Computed values

[PBE+U] tetragonal VNaK2O3 in No. 136: unit cell volume = 490.0 Å³, number of formula units Z = 4
[r²SCAN] monoclinic In2Zn2Rh3 in No. 12: unit cell volume (14 atoms) = 223.6 Å³
[r²SCAN] tetragonal BeZnCd2Te4 in No. 121: unit cell volume (Z = 2) = 480.6 Å³, volume per atom = 30.04 Å³
[r²SCAN] KCaMnO4 in Fdd2: unit cell volume = 841.1 Å³, number of formula units Z = 8
[rev-vdW-DF2] Li2RhAl in F-43m: unit cell volume (16 atoms) = 216.0 Å³, volume per atom = 13.50 Å³
[PET-OMAD-S (machine-learned potential)] TaSi2 in P4/nmm: unit cell volume = 91.19 Å³, number of atoms in the cell = 6, volume per atom = 15.20 Å³
[PBEsol] tetragonal AuLa5S8 in No. 82: unit cell volume = 632.2 Å³, number of atoms in the cell = 28
[PET-OMat-S (machine-learned potential)] orthorhombic NiPt2Cs2Se4 in No. 69: unit cell volume (Z = 4) = 1098 Å³
[r²SCAN] cubic CuNiLi2H6 in No. 225: unit cell volume = 283.2 Å³, number of atoms in the cell = 40
[PBE0] LiPF6 in Fm-3m: unit cell volume = 391.0 Å³, number of atoms in the cell = 32
[vdW-DF3-opt2] orthorhombic ScSmO3 in No. 62: unit cell volume (20 atoms) = 252.6 Å³
[rev-vdW-DF2] rhombohedral graphite (C): unit cell volume (hexagonal axes) = 52.35 Å³, number of atoms in the cell = 6, volume per atom = 8.726 Å³
[CAM-B3LYP] tetragonal Mg4CsSbP2 in No. 123: unit cell volume = 223.1 Å³, number of formula units Z = 1
[optB88-vdW] cubic ReV in No. 221: unit cell volume (Z = 1) = 28.11 Å³
[PBEsol] Cu2HgSiSe2Te2 in C2: unit cell volume = 397.2 Å³, number of atoms in the cell = 16, volume per atom = 24.82 Å³
[PET-OMAD-S (machine-learned potential)] rhombohedral perovskite NbKO3: unit cell volume (hexagonal axes) = 193.0 Å³, number of atoms in the cell = 15, volume per atom = 12.87 Å³
[r²SCAN] double perovskite SnMgLa2O6: unit cell volume (Z = 2) = 260.2 Å³
[LAK] tetragonal CdPbSe2 in No. 123: unit cell volume = 112.0 Å³, number of formula units Z = 1, volume per atom = 27.99 Å³
[r²SCAN] tetragonal Cd6W5V5Ti2 in No. 99: unit cell volume (Z = 1) = 304.2 Å³, volume per atom = 16.90 Å³
[PET-OMAD-S (machine-learned potential)] monoclinic VNbZr2O8F2 in No. 8: unit cell volume (28 atoms) = 392.7 Å³
[LDA] orthorhombic ordered Zr0.5Ti0.5Si in No. 26: unit cell volume (8 atoms) = 125.3 Å³, volume per atom = 15.66 Å³
[PBE] tetragonal WZrSi in No. 129: unit cell volume (Z = 2) = 104.0 Å³
[r2SCAN+rVV10] orthorhombic RhSb in No. 62: unit cell volume = 147.3 Å³, number of atoms in the cell = 8
[AM05] Ba3Al2 in P-3m1: unit cell volume (5 atoms) = 199.4 Å³
[SCAN] tetragonal SnBeSb2 in No. 122: unit cell volume = 447.7 Å³, number of formula units Z = 4, volume per atom = 27.98 Å³
[PBEsol] PdAu3Cu4Sn4 in I4mm: unit cell volume (Z = 2) = 419.2 Å³, volume per atom = 17.47 Å³
[MACE-MPA-0 (machine-learned potential)] Sc4InN5 in I4/m: unit cell volume (20 atoms) = 234.0 Å³
[r²SCAN] rhombohedral Sn2Ni2VY in No. 160: unit cell volume (hexagonal axes) = 340.1 Å³, number of formula units Z = 3
[r2SCAN+D3(BJ)] trigonal BiSrPO6 in No. 149: unit cell volume (Z = 1) = 119.4 Å³
[r²SCAN] Gd4Cr4SiO20 in C2/m: unit cell volume = 1601 Å³, number of formula units Z = 4
[WC] NiCu2 in Immm: unit cell volume = 65.60 Å³, number of formula units Z = 2
[r²SCAN] orthorhombic InZn2PdSr in No. 44: unit cell volume = 218.1 Å³, number of atoms in the cell = 10, volume per atom = 21.81 Å³